## La2BaO4 (Fd-3m)
DFT-r2SCAN results
d_NN(La–O): 2.45 Å
d_NN(Ba–O): 2.60 Å

## AuCuSb (F-43m)
DFT-r2SCAN results
d_NN(Cu–Au): 2.66 Å
d_NN(Cu–Sb): 2.66 Å

## MgK4H6 (P4/mnc)
DFT-r2SCAN results
d_NN(Mg–H): 1.94 Å
d_NN(K–H): 2.74 Å

## C9H13N5S2 (P-1)
r2SCAN+rVV10 results
d_NN(H–N): 1.02 Å
d_NN(C–H): 1.08 Å
d_NN(C–N): 1.33 Å
d_NN(C–S): 1.69 Å

## NdRbSiSe4 (P21/m)
r2SCAN+rVV10 results
d_NN(Si–Se): 2.24 Å
d_NN(Nd–Se): 2.98 Å
d_NN(Rb–Se): 3.40 Å

## Cu2Pd9Mg (P4/mmm)
DFT-r2SCAN results
d_NN(Pd–Cu): 2.71 Å
nearest-neighbour Pd–Pd distance: 2.71 Å
d_NN(Mg–Pd): 2.73 Å

## Pt5Pd2Ni5 (C2/m)
DFT-r2SCAN results
d_NN(Ni–Pt): 2.54 Å
d_NN(Ni–Pd): 2.64 Å
d_NN(Pd–Pt): 2.66 Å

## Mo6ZrS8 (R-3)
DFT-r2SCAN results
d_NN(Mo–S): 2.41 Å
d_NN(Zr–S): 2.56 Å

## Ga3Y2La3O12 (Ia-3d)
DFT-r2SCAN results
d_NN(Ga–O): 1.87 Å
d_NN(Y–O): 2.25 Å
d_NN(La–O): 2.50 Å

## Zn5Zr4Ca (P4/mmm)
DFT-r2SCAN results
d_NN(Zr–Zn): 2.82 Å
d_NN(Ca–Zn): 3.14 Å

## SnRu6Nb5 (Immm)
DFT-r2SCAN results
d_NN(Nb–Ru): 2.65 Å
d_NN(Ru–Sn): 2.67 Å

## C8H8Br2O2 (P21/c)
r2SCAN+rVV10 results
d_NN(C–H): 1.08 Å
d_NN(C–O): 1.35 Å
nearest-neighbour C–C distance: 1.39 Å
d_NN(C–Br): 1.89 Å

## Ba3PoO6 (P21/c)
DFT-r2SCAN results
d_NN(Po–O): 2.05 Å
d_NN(Ba–O): 2.56 Å

## PdIr3Sr2Ge4 (P-4m2)
DFT-r2SCAN results
d_NN(Ir–Ge): 2.49 Å
d_NN(Pd–Ge): 2.53 Å
d_NN(Sr–Ge): 3.30 Å

## GaMnBa2Te5 (Cmc21)
r2SCAN+rVV10 results
d_NN(Ga–Te): 2.58 Å
d_NN(Mn–Te): 2.72 Å
d_NN(Ba–Te): 3.40 Å

## RhNiCeSi2 (P4/nmm)
DFT-r2SCAN results
d_NN(Ni–Si): 2.34 Å
d_NN(Rh–Si): 2.42 Å
d_NN(Ce–Si): 3.08 Å